Simulation summary

compound & space group & case & theory & remark & result \\
\hline
Lu3YC3 & R3c & - & r²SCAN & - & net magnetic moment 0.0 μB per atom \\
Ba₂O₆TaZn & Fm-3m, no. 225 & neutral oxygen monovacancy (VO) & r²SCAN & - & change of the net moment by a vacancy -2.52 μB \\
NiPY & P6₃/mmc, no. 194 & substitutional cobalt on the nickel site (CoNi), 1/12 substitution & r²SCAN & - & density of states within about 0.4 eV of the Fermi level 0.476 states/eV per atom \\
C₁₂H₈N₆ & P2₁/c, no. 14 & - & r2SCAN+rVV10 shifted to the HSE06 gap & - & onset of direct absorption at 1 per μm 2.85 eV; computed onset above band gap 0.00 eV; onset of direct absorption at 10 per μm 4.03 eV; direct absorption at 589 nm 0.00 per μm; efficiency of an ideal solar cell 0.5 μm thick by direct absorption 4.9 % \\
BCePt₄ & P6/mmm, no. 191 & - & r²SCAN & - & magnetisation 0.11 T \\
H₇LiMg₂Ru & P6₃/mmc, no. 194 & ruthenium on the magnesium site (RuMg), Δμ from equilibrium with the host's decomposition products & r2SCAN with HSE06 band edges & further charges may be stable & formation energy with Fermi level at valence band top (charge +4) -1.46 eV; formation energy with Fermi level at valence band top (charge +3) -0.78 eV; formation energy with Fermi level at valence band top (charge +2) 0.53 eV; formation energy with Fermi level at valence band top (charge +1) 2.35 eV; formation energy with Fermi level at valence band top (charge 0) 4.32 eV; formation energy with Fermi level at valence band top (charge -1) 7.54 eV \\
AgGaSrZn & R3m, no. 160 & - & HSE06 & - & formation energy -0.3 eV per atom \\
CrP₂RbS₃Se₄ & C2, no. 5 & - & r2SCAN+rVV10 & - & energy above hull 1 meV/atom; cohesive energy 3.50 eV/atom; density 3.60 g/cm³ \\